Within DFT (r2SCAN), In3Se4 (R-3m, No. 166) is found to have an ωp (E ∥ a) of 4.0 eV and a ħω_p,c of 1.0 eV.
Al3CTa5 (P63/mcm, No. 193) was studied in PBEsol+SOC, where its Drude plasma energy equals 2.3 eV, its root-mean-square Fermi velocity equals 0.29 ×10⁶ m/s, its electron–phonon coupling-weighted log-average phonon energy ħω_log equals 17 meV, its coupling-weighted RMS phonon energy equals 26 meV, its Eliashberg function moment 2∫ω α²F(ω) dω equals 230 meV² and its phonon energy at 50% of the integrated e-ph coupling strength λ equals 14 meV.
Within DFT (r2SCAN), Nb3S6Sn (P6322, No. 182) is found to have a Drude plasma energy of 2.3 eV, a root-mean-square Fermi velocity of 0.38 ×10⁶ m/s, a density of states at the Fermi level for both spins of 0.29 per eV per atom, a dimensionless electron–phonon coupling (EPC) strength λ of 0.38, a transport EPC parameter of 0.35 and a phonon energy at 50% of the integrated transport EPC strength λtr of 20 meV.
GeLa2Ni4P3 (P-4m2, No. 115) was studied in DFT (r2SCAN), where its ωp (E ∥ a) equals 4.2 eV and its ħω_p,c equals 2.7 eV.
B2 LaMg was studied in DFT (r2SCAN), where its Drude plasma energy equals 3.6 eV, its root-mean-square Fermi velocity equals 0.37 ×10⁶ m/s, its electron–phonon coupling-weighted log-average phonon energy ħω_log equals 9.4 meV, its coupling-weighted RMS phonon energy equals 13 meV, its Eliashberg function moment 2∫ω α²F(ω) dω equals 110 meV² and its phonon energy at 50% of the integrated e-ph coupling strength λ equals 8.4 meV.
ScAg4 (I4/m) was studied in DFT (r2SCAN), where its ωp (E ∥ a) equals 4.4 eV and its ħω_p,c equals 4.5 eV.
Within PBEsol+SOC, C15 LaPt2 (Fd-3m, No. 227) is found to have a Drude plasma energy of 2.7 eV, a root-mean-square Fermi velocity of 0.39 ×10⁶ m/s, a density of states at the Fermi level for both spins of 0.36 per eV per atom, a dimensionless electron–phonon coupling (EPC) strength λ of 0.23, a transport EPC parameter of 0.23 and a phonon energy at 50% of the integrated transport EPC strength λtr of 10 meV.
AlCo8 (I4/mmm, No. 139) was studied in DFT (PBEsol), where its plasma frequency of the majority-spin carriers equals 4.5 eV, its density of states at the Fermi energy in the majority spin channel equals 0.19 per eV per atom, its e–ph coupling parameter λ_maj of majority-spin electrons equals 0.086, its λtr (majority spin) equals 0.087, its ħω_p (minority spin) equals 2.4 eV and its minority-spin density of states at the Fermi level equals 0.90 per eV per atom.
CaGe2Rh2 (I4/mmm, No. 139) was studied in DFT (r2SCAN), where its Drude plasma energy equals 4.3 eV, its root-mean-square Fermi velocity equals 0.70 ×10⁶ m/s, its electron–phonon coupling-weighted log-average phonon energy ħω_log equals 17 meV, its coupling-weighted RMS phonon energy equals 20 meV, its Eliashberg function moment 2∫ω α²F(ω) dω equals 87 meV² and its phonon energy at 50% of the integrated e-ph coupling strength λ equals 18 meV.
YNi4P2 (P42/mnm) was studied in DFT (r2SCAN), where its Drude plasma energy equals 2.6 eV, its root-mean-square Fermi velocity equals 0.22 ×10⁶ m/s, its electron–phonon coupling-weighted log-average phonon energy ħω_log equals 22 meV, its coupling-weighted RMS phonon energy equals 26 meV, its Eliashberg function moment 2∫ω α²F(ω) dω equals 210 meV² and its phonon energy at 50% of the integrated e-ph coupling strength λ equals 21 meV.
Within DFT (r2SCAN), AsLaRh (I41md, No. 109) is found to have a Drude plasma energy of 3.0 eV, a root-mean-square Fermi velocity of 0.40 ×10⁶ m/s, a density of states at the Fermi level for both spins of 0.48 per eV per atom, a dimensionless electron–phonon coupling (EPC) strength λ of 0.60, a transport EPC parameter of 0.65 and a phonon energy at 50% of the integrated transport EPC strength λtr of 11 meV.
Within DFT (r2SCAN), GePd5Ti (P4/mmm, No. 123) is found to have an ωp (E ∥ a) of 2.7 eV and a ħω_p,c of 2.6 eV.
B2 CoFe (Pm-3m, No. 221) was studied in DFT (PBEsol), where its plasma frequency of the majority-spin carriers equals 5.6 eV, its density of states at the Fermi energy in the majority spin channel equals 0.15 per eV per atom, its e–ph coupling parameter λ_maj of majority-spin electrons equals 0.081, its λtr (majority spin) equals 0.076, its ħω_p (minority spin) equals 3.0 eV and its minority-spin density of states at the Fermi level equals 0.63 per eV per atom.
Within DFT (r2SCAN), C3OY8 (R-3m, No. 166) is found to have an ωp (E ∥ a) of 3.1 eV and a ħω_p,c of 1.6 eV.
B2MgNi3 (P6422, No. 181) was studied in DFT (r2SCAN), where its ωp (E ∥ a) equals 1.4 eV and its ħω_p,c equals 2.2 eV.
MoB3 (molybdenum triboride) (R-3m, No. 166) was studied in DFT (r2SCAN), where its Drude plasma energy equals 3.0 eV, its root-mean-square Fermi velocity equals 0.53 ×10⁶ m/s, its electron–phonon coupling-weighted log-average phonon energy ħω_log equals 48 meV, its coupling-weighted RMS phonon energy equals 65 meV, its Eliashberg function moment 2∫ω α²F(ω) dω equals 1000 meV² and its phonon energy at 50% of the integrated e-ph coupling strength λ equals 54 meV.